| compound | space group | system | method | remark | result |
|---|---|---|---|---|---|
| Cs<sub>2</sub>VTe<sub>2</sub>S | C2/m | - | r²SCAN+rVV10 | - | average electron effective mass 2.10 m_e |
| Pb<sub>3</sub>Zr<sub>2</sub>TiO<sub>9</sub> | P3m1 | - | DFT (r2SCAN) | - | minimum titanium–oxygen bond distance d<sub>min</sub> 1.89 Å; minimum zirconium–oxygen bond distance d<sub>min</sub> 2.01 Å; minimum lead–oxygen bond distance d<sub>min</sub> 2.41 Å |
| HgGe<sub>5</sub>Si<sub>2</sub>SbAs | P3m1 | - | DFT (r2SCAN) | - | rigidity modulus 21 GPa; Young's modulus 51 GPa |
| m-hafnium dioxide | - | Lu-Ca pair (LuHf–CaHf) | hybrid DFT (HSE06) | the host may rearrange around Ca_Hf–Lu_Hf(-1) | transition level (-3/-1) above E<sub>v</sub> 1.62 eV; transition level (-3/-1) below E<sub>c</sub> 4.06 eV |
| AsOF<sub>3</sub> (arsenic oxytrifluoride) | P1 | negative charge carriers (e⁻) | HSE06 with spin–orbit coupling | - | thermoelectric power (TEP) at room temperature with doping of 1e+18 per cubic centimetre -454 uV/K; thermoelectric power (TEP) at room temperature with doping of 1e+19 per cubic centimetre -260 uV/K; thermoelectric power (TEP) at room temperature with doping of 1e+20 per cubic centimetre -97 uV/K; thermoelectric power (TEP) at room temperature with doping of 1e+21 per cubic centimetre -25 uV/K |
| In4N3P | Cm | - | DFT (r2SCAN) | doubtful: the result may have an error that comes from the set-up or the analysis | mean first-shell distance ⟨R⟩ for the In site 2.227 Å |
| Cs<sub>3</sub>Rb<sub>2</sub>BaBr<sub>6</sub> | C2/m | - | r²SCAN+rVV10 | - | Ba 5d PDOS at E<sub>F</sub> (states/eV/Ba atom) 1.93; Br 4p PDOS at E<sub>F</sub> (states/eV/Br atom) 0.021 |
| wurtzite-derived Zn<sub>3</sub>WN<sub>4</sub> | - | negative charge carriers (e⁻) | r²SCAN with spin–orbit coupling | - | thermoelectric power (TEP) at 600 K with doping of 1e+18 per cubic centimetre -763 uV/K; thermoelectric power (TEP) at 600 K with doping of 1e+19 per cubic centimetre -565 uV/K; thermoelectric power (TEP) at 600 K with doping of 1e+20 per cubic centimetre -369 uV/K; thermoelectric power (TEP) at 600 K with doping of 1e+21 per cubic centimetre -185 uV/K |